Calculated properties

tetragonal Ti6C2O (P4_2/mnm), Al as a dilute alloying solute by r2SCAN meta-GGA (remark: it replaces Ti) -> dissolution energy at saturation 2.35 eV, volume change -1.1 Å³ per solute atom
cubic InAuPdNi (F-43m) by r2SCAN meta-GGA -> In 5s electron count per atom (filled states) 1.2, In 5s-band center vs. E_F (occupied states) -6.41 eV, In 5p electron count per atom (filled states) 2.3, In 5p-band center vs. E_F (occupied states) -3.80 eV
C15H6F3NO6S (P-1) by r2SCAN+rVV10 -> mean atomic volume 10.8 Å^3/atom
monoclinic Ir3Rh4Fe2 (C2/m) by r2SCAN meta-GGA -> single-crystal elastic constant C11 493 GPa, single-crystal elastic constant C12 209 GPa, single-crystal elastic constant C13 147 GPa, single-crystal elastic constant C22 400 GPa, single-crystal elastic constant C23 217 GPa, single-crystal elastic constant C33 457 GPa
tetragonal In3AgP2Te2 (P-4m2), p-type carriers by HSE06 + SOC -> absolute Seebeck coefficient S(T = 600 K) at doping level N = 1e+18 cm⁻³ 591 μV K⁻¹, absolute Seebeck coefficient S(T = 600 K) at doping level N = 1e+19 cm⁻³ 406 μV K⁻¹, absolute Seebeck coefficient S(T = 600 K) at doping level N = 1e+20 cm⁻³ 252 μV K⁻¹, absolute Seebeck coefficient S(T = 600 K) at doping level N = 1e+21 cm⁻³ 111 μV K⁻¹
glassy Hf0.1667Si0.1667O0.6667, Te_Hf, mean over sites by r2SCAN meta-GGA (remark: the same calculation in HSE06 failed its lab check; a learned potential made the glass) -> E(+1/+2) - E_VBM 0.47 eV, E(0/+1) - E_VBM 0.16 eV, E(−1/0) - E_VBM 3.35 eV, E(0/+2) - E_VBM 0.32 eV
Mg3SbN (Pm-3m) by r2SCAN meta-GGA -> electron band mass 0.24 m_e
K2SnCl4·H2O (Pnma), (001) surface, ending in half a plane of Cl over H (out of HO), Sn, O (out of HO), H, half a plane of Cl, 2 K, 2 Cl, 2 Cl, 2 K, 2 Cl, H, HO, Sn, Sn, HO, H, 2 Cl and 2 K by r2SCAN meta-GGA -> E_SS − E_V (filled surface states) 0.46 eV, surface LUMO depth below the bulk conduction band minimum 0.22 eV, mean of the two principal surface stresses (tension positive) 0.0 N/m
tetragonal GaCo2Y3 (P4/mmm), -1.5% biaxial strain in the (001) plane by HSE06 hybrid DFT -> computed E_gap 0.00 eV
hexagonal VTa2B6 (P6/mmm) by r2SCAN meta-GGA -> total magnetic moment per atom 0.00 μ_B/atom
monoclinic C4H14Cl2N2O (C2/c) by r2SCAN+rVV10 -> m_h* (20° from a) 8.2 m_e, m*_h,b 21 m_e, hole effective mass at 20° from the normal to the ab plane 27 m_e
rhombohedral Al2YSc2N5 (R3m), +3% biaxial strain in the (0001) plane by HSE06 hybrid DFT -> lowest ω_opt(Γ) (< 0 if imaginary) 105.0 1/cm
trigonal Ti7La4Pb4O24 (P-3) by r2SCANh -> computed minimum vertical gap between the valence and conduction bands 3.50 eV, bandgap calculated with spin–orbit coupling (SOC) 3.40 eV, ρ 7.31 g/cm3, decomposition energy ΔE_d (compound minus competing phases) 31 meV/atom
tetragonal In2GeTe (I-42d) by r2SCAN meta-GGA -> E_form of the lowest-energy stoichiometric antisite pair 0.53 eV
rhombohedral PdCoF6 (R-3), at 600 K by r2SCAN+U -> lattice thermal conductivity along the a axis within a single 100 nm grain 3.6 W/m-K, lattice thermal conductivity along the b axis within a single 100 nm grain 3.6 W/m-K, lattice thermal conductivity along the c axis within a single 100 nm grain 5.1 W/m-K
rhombohedral MoGaF6(01-12) surface (R-3), F-terminated, with 2 F beneath by r2SCAN+U -> surface relaxation Δz of the outer F atoms (relative to the slab center, outward positive) -0.01 Å
tetragonal TiHf3O8 (I-42m), Sb_Ti by r2SCAN, against HSE06's band edges -> donor level below the CBM 1.39 eV, acceptor energy level E_A measured from the top of the valence band 3.76 eV, ionisation energy of the defect's deepest level with respect to the closer band edge 1.39 eV, defect-related photoluminescence (PL) peak energy 2.41 eV, classical capture barrier height in the configuration coordinate diagram 1.29 eV
Zr10CrSb4As (I422) by r2SCAN meta-GGA -> magnitude of e²qQ/h at the Sb site 157 MHz, highest Sb NQR frequency 41.7 MHz, principal EFG component V_zz at the As site 3.79 ×10²¹ V/m², quadrupole asymmetry parameter for arsenic 0.00, magnitude of e²qQ/h at the As site 28.5 MHz, highest As NQR frequency 14.3 MHz
orthorhombic Ga5PdBa2 (Cmcm) by r2SCAN meta-GGA -> heat of formation -0.53 eV per atom
tetragonal MnCd4S4Se (I-4), spins ferromagnetic by DFT (PBEsol) -> directionally averaged hole effective mass (harmonic mean) 0.199 m_e, modulus of rigidity (Hill average) 16.77 GPa, VRH Young's modulus 46.08 GPa, elastic stiffness coefficient c11 79.60 GPa, elastic stiffness coefficient c12 49.36 GPa, elastic stiffness coefficient c13 54.57 GPa
cubic PdFe4Cr (F-43m) by r2SCAN meta-GGA -> magnetic moment on the chromium atom -3.49 μB, magnetic moment on the iron atom 2.75 μB, magnetic moment on the palladium atom 0.29 μB
triclinic V2MgTe2O10 (P-1) by r2SCAN meta-GGA -> effective hole mass along a direction 23 degrees from the crystallographic b axis 0.75 m_e, hole effective mass at 16 degrees from the crystallographic c direction 2.5 m_e, valence-band hole effective mass at an angle of 7° to the reciprocal axis a* 11 m_e
trigonal Cd2SeS (P3m1), Li_Cd, site 1a at 0 0 0, in the growth that favours it most by r2SCAN+rVV10 with HSE06 band edges -> ΔH_f (E_F = E_VBM + E_g/2) 0.37 eV
Gd2CoAl4Ge2 (I4/mmm), 155Gd Mössbauer spectrum by r2SCAN meta-GGA -> Gd isomer shift relative to the SmPd3 source 0.54 mm/s, gadolinium nuclear quadrupole coupling e²Qq 1.77 mm/s, principal EFG component V_zz at the Gd site 4.02 ×10²¹ V/m², quadrupole asymmetry parameter for gadolinium 0.06